DFT results

formula  symmetry  theory  result
nickel(III) phosphate  C2  HSE  maximum absolute local magnetic moment on Ni (atomic-sphere integration) 0.98 μB
RbKHgF6  P3m1  HSE  maximum absolute local magnetic moment on Hg (atomic-sphere integration) 0.59 μB; maximum absolute local magnetic moment on F (atomic-sphere integration) 0.24 μB